According to r2SCAN meta-GGA, Ni2ZnSi3 (R3m) has a unit cell volume (hexagonal axes, 18 atoms) of 238.5 Å³.
According to DFT (PBEsol), Ru2GeSi (P21) has a unit cell volume of 108.1 Å³ and a number of formula units Z of 2.
At the r²SCAN+rVV10 level, C34H28O16 (P-1) shows a unit cell volume of 716.8 Å³, a number of atoms in the cell of 78 and a volume per atom of 9.190 Å³.
At the HISS level, Sc3SiTe2 (C2/m) shows a unit cell volume of 283.6 Å³ and a number of formula units Z of 2.
According to DFT (PBEsol), Li2FeP2Te6 (P312) has a unit cell volume (Z = 1) of 276.6 Å³ and a volume per atom of 25.15 Å³.
According to DFT (PBE), Mg4O(AsO4)2 (P-4m2) has a unit cell volume (Z = 1) of 286.4 Å³.
At the r2SCAN meta-GGA level, Sc2Co3Ru (P63/mmc) shows a unit cell volume of 172.1 Å³, a number of atoms in the cell of 12 and a volume per atom of 14.34 Å³.
According to DFT-LDA, SbInSeTe2 (R3m) has a unit cell volume (hexagonal axes) of 429.4 Å³ and a number of formula units Z of 3.
At the r2SCAN meta-GGA level, CrB-type YbSi (Cmcm) shows a unit cell volume of 174.2 Å³, a number of atoms in the cell of 8 and a volume per atom of 21.78 Å³.
According to rev-vdW-DF2, Ge4STe3 (Pm) has a unit cell volume of 210.5 Å³ and a number of formula units Z of 1.
At the DFT-LDA level, Co3Pd5 (P4/mmm) shows a unit cell volume (Z = 1) of 102.6 Å³ and a volume per atom of 12.82 Å³.
At the r2SCAN meta-GGA level, BaMgSn (P4/nmm) shows a unit cell volume (6 atoms) of 199.6 Å³.